An isolated Sn solute atom in Zr2TiC3 in No. 164 was studied in DFT (PBEsol), where its dilute heat of solution of Sn equals 3.63 eV, its enthalpy of solution of Sn at saturation equals 3.77 eV and its misfit volume of Sn equals 18.6 Å3.

Within r2SCAN meta-GGA, a neutral vacancy on the Pt sublattice in SrPt4P6 in No. 15 (Wyckoff 4a, (x, y, z) = (0, 0, 0), Pt-rich chemical potentials) is found to have a formation energy without structural relaxation of 3.86 eV and a change in net magnetic moment of 0.0 μB.

A neutral vacancy on the O sublattice in Sr13Nd3Al8Ta8O48 in No. 216 (μ_O at the O-rich limit) was studied in r2SCAN+U, where its formation enthalpy equals 6.2 eV.

Within r2SCAN meta-GGA, Ca2IrSi2 in No. 12 is found to have a DOS at EF with SOC of 0.35 per eV per atom and an E_coh with spin-orbit coupling of 4.74 eV atom⁻¹.